| Crystal | Symmetry | Method | Result |
|---|---|---|---|
| Rh2Zn5Ga | Pbam | r²SCAN | average QTAIM charge of Rh -0.70 e; average QTAIM charge of Zn 0.21 e; average QTAIM charge of Ga 0.37 e |
| La8RhAu5 | I-4 | r²SCAN | average QTAIM charge of La 1.32 e; average QTAIM charge of Rh -1.89 e; average QTAIM charge of Au -1.74 e |
| ScMgSn2 | P4/mmm | r²SCAN | average QTAIM charge of Sc 1.38 e; average QTAIM charge of Mg 1.46 e; average QTAIM charge of Sn -1.42 e |
| Y4Ni13C4 | Cmmm | r²SCAN | average QTAIM charge of Y 1.72 e; average QTAIM charge of Ni -0.22 e; average QTAIM charge of C -1.00 e |
| KZnP | #187 | r2SCAN+rVV10 | average QTAIM charge of K 0.77 e; average QTAIM charge of Zn 0.43 e; average QTAIM charge of P -1.19 e |
| SnAsSe4 | C2/m | r2SCAN+rVV10 | average QTAIM charge of Sn 1.36 e; average QTAIM charge of As 0.64 e; average QTAIM charge of Se -0.50 e |
| LaNiPdSn2 | #129 | r²SCAN | average QTAIM charge of La 1.59 e; average QTAIM charge of Ni -0.52 e; average QTAIM charge of Pd -1.04 e; average QTAIM charge of Sn -0.01 e |
| Ti10Ga3Sb3 | #189 | r²SCAN | average QTAIM charge of Ti 1.02 e; average QTAIM charge of Ga -1.61 e; average QTAIM charge of Sb -1.79 e |
| BaOs2O8 | #12 | r2SCAN+rVV10 | average QTAIM charge of Ba 1.75 e; average QTAIM charge of Os 2.60 e; average QTAIM charge of O -0.87 e |
| RaReH9 | P63/mmc | r²SCAN | average QTAIM charge of Ra 1.63 e; average QTAIM charge of Re 1.28 e; average QTAIM charge of H -0.32 e |
| NiCoPdS4 | #74 | r²SCAN | average QTAIM charge of Ni 0.71 e; average QTAIM charge of Co 0.77 e; average QTAIM charge of Pd 0.32 e; average QTAIM charge of S -0.45 e |
| C11H9NO2 | #2 | r2SCAN+rVV10 | average QTAIM charge of C 0.26 e; average QTAIM charge of H 0.08 e; average QTAIM charge of O -1.18 e; average QTAIM charge of N -1.24 e |
| LaNiRuAs2 | P4/nmm | r²SCAN | average QTAIM charge of La 1.56 e; average QTAIM charge of Ni -0.17 e; average QTAIM charge of Ru -0.34 e; average QTAIM charge of As -0.52 e |
| Ag3PuF8 | #12 | r2SCAN+U | average QTAIM charge of Ag 1.01 e; average QTAIM charge of Pu 2.78 e; average QTAIM charge of F -0.72 e |
| C10H10Cl2CuN2 | #14 | r2SCAN+rVV10 | average QTAIM charge of N -1.31 e; average QTAIM charge of H 0.10 e; average QTAIM charge of Cu 1.06 e; average QTAIM charge of C 0.19 e; average QTAIM charge of Cl -0.66 e |
| Y2ScTe2 | P4/mbm | r2SCAN+rVV10 | average QTAIM charge of Y 1.35 e; average QTAIM charge of Sc 0.77 e; average QTAIM charge of Te -1.73 e |